DFT results

## Ti6O2N [Pnnm]
r²SCAN results
resistivity × MFP, worst axis: 35.3 ×10⁻¹⁶ Ω m²

## Sr6RhPd2 [P21/c]
r²SCAN results
resistivity × MFP, worst axis: 44.6 ×10⁻¹⁶ Ω m²

## intermetallic Cu₅Ga [P-62m, No. 189]
r²SCAN results
resistivity × MFP, worst axis: 9.19 ×10⁻¹⁶ Ω m²

## intermetallic La₃Pt₇Ga₄ [C2/m, No. 12]
r²SCAN results
resistivity × MFP, worst axis: 34.7 ×10⁻¹⁶ Ω m²

## Ca2PdH6 [I4/mmm]
r²SCAN results
resistivity × MFP, worst axis: 804 ×10⁻¹⁶ Ω m²

## Fr2GdF6 [P-62m]
r²SCAN results
resistivity × MFP, worst axis: 221 ×10⁻¹⁶ Ω m²
degree of transport spin polarisation: -100 %

## Pd4InAl3 [R-3m]
r²SCAN results
resistivity × MFP, worst axis: 10.0 ×10⁻¹⁶ Ω m²

## intermetallic Ta₂AuAl [Pmmm, No. 47]
r²SCAN results
resistivity × MFP, worst axis: 27.1 ×10⁻¹⁶ Ω m²

## intermetallic MgAg₈In₂ [C2/m, No. 12]
r²SCAN results
resistivity × MFP, worst axis: 13.5 ×10⁻¹⁶ Ω m²

## CCo₂ScSi [Cmcm, No. 63]
r²SCAN results
resistivity × MFP, worst axis: 26.6 ×10⁻¹⁶ Ω m²

## intermetallic Hf₄PdAu [P4/mmm, No. 123]
r²SCAN results
resistivity × MFP, worst axis: 24.0 ×10⁻¹⁶ Ω m²

## intermetallic Ti₃In₃Al₂ [P-62m, No. 189]
r²SCAN results
resistivity × MFP, worst axis: 56.5 ×10⁻¹⁶ Ω m²

## strontium rhodium palladium antimonide SrRhPdSb₂ [P4/nmm, No. 129]
r²SCAN results
resistivity × MFP, worst axis: 191 ×10⁻¹⁶ Ω m²

## intermetallic Li₂CuAl₂ [R-3m, No. 166]
r²SCAN results
resistivity × MFP, worst axis: 17.2 ×10⁻¹⁶ Ω m²

## ScNi4Ga [Cmmm]
r²SCAN results
resistivity × MFP, worst axis: 13.6 ×10⁻¹⁶ Ω m²

## nickel copper silicide NiCuSi [P6₃/mmc, No. 194]
r²SCAN results
resistivity × MFP, worst axis: 14.1 ×10⁻¹⁶ Ω m²